Computed values

r2SCAN meta-GGA gives YPt2B (yttrium platinum boride) [P6222] an average linear thermal expansion coefficient at 1000 K of 8.4 10⁻⁶/K and an average linear thermal expansion coefficient at 1300 K of 8.5 10⁻⁶/K.